Calculated properties

| Compound | Symmetry | Functional | Remark | Result |
|---|---|---|---|---|
| ordered Hg₀.₅Zn₀.₅S₀.₅Te₀.₅ | P3m1 | r²SCAN | - | unit cell volume (8 atoms) 218.4 Å³ |
| Mg₃Ti₂B₁₀ | Cmmm | r²SCAN | - | volume of the conventional unit cell (Z = 2) 271.5 Å³ |
| Na₂LiSbSe₄ | I-4 | LDA | - | unit cell volume (16 atoms) 404.6 Å³ |
| SnGeC2 | P-4m2 | WC | - | volume of the unit cell (4 atoms) 55.49 Å³ |
| rock-salt CrN | - | r2SCAN+rVV10 | not the ground state | cell volume V 73.18 Å³; number of atoms in the cell 8 |
| Ga3B2N5 | I-4m2 | r²SCAN | - | cell volume V 180.0 Å³; number of atoms in the cell 20 |
| 2H-SnS2 | P-3m1 | HSE06+D3 | - | unit-cell volume 70.09 Å³; number of formula units Z 1 |
| CsRbCd₂Br₆ | Fm-3m | GGA-PBEsol | - | cell volume V 1311 Å³; number of formula units Z 4; volume per atom 32.77 Å³ |
| cubic antiperovskite Sr₃BiN | - | r²SCAN | - | volume of the conventional unit cell (5 atoms) 142.4 Å³; volume per atom 28.49 Å³ |
| NaCl-type AgF | - | PET-OMAD-S (machine-learned potential) | - | cell volume 116.4 Å³; number of atoms in the cell 8; volume per atom 14.54 Å³ |
| beta-FeB | - | PBE+D3 | - | unit-cell volume (8 atoms) 62.08 Å³ |
| Fe₇Al | P4/mmm | r²SCAN | - | conventional cell volume (8 atoms) 96.96 Å³ |
| ScZrAl₂ | Amm2 | r²SCAN | - | conventional cell volume 158.3 Å³; number of atoms in the cell 8 |
| TiNiCuSi₂ | I-4m2 | r2SCAN+rVV10 | - | unit cell volume 129.4 Å³; number of formula units Z 2; volume per atom 12.94 Å³ |
| Sc₂GaAlN₄ | P4/mmm | MACE-MPA-0 (machine-learned potential) | - | unit cell volume 84.37 Å³; number of formula units Z 1 |
| TaNbO₅ | Pm | GGA-PBE | - | unit cell volume 98.73 Å³; number of formula units Z 1 |
| Y₂S₃ | R-3c | GAM | - | unit cell volume (hexagonal axes) 769.8 Å³; number of formula units Z 6; volume per atom 25.66 Å³ |
| KIO₃ | R3c | r²SCAN | - | cell volume V (hexagonal axes) 533.1 Å³; number of atoms in the cell 30; volume per atom 17.77 Å³ |
| Nb₅Zn | Cmmm | GGA-PBEsol | - | conventional cell volume 202.8 Å³; number of atoms in the cell 12 |
| AgCdBeBS₄ | I-4 | r2SCAN+rVV10 | - | unit cell volume (Z = 2) 277.4 Å³ |
| B2 NaCl | Pm-3m | GGA-PBE | - | cell volume V 42.86 Å³; number of formula units Z 1 |
| Ti₁₆Os₁₆Ir₁₆Ga₁₅Ge | Cm | r²SCAN | - | volume of the unit cell 1811 Å³; number of atoms in the cell 128 |
| Na₃Ca₃AsSb₂ | P-62m | HSE | - | cell volume V (Z = 1) 247.6 Å³; volume per atom 27.51 Å³ |
| Ag2HgI4 | I-4 | GGA-PBE | - | unit-cell volume 560.7 Å³; number of formula units Z 2; volume per atom 40.05 Å³ |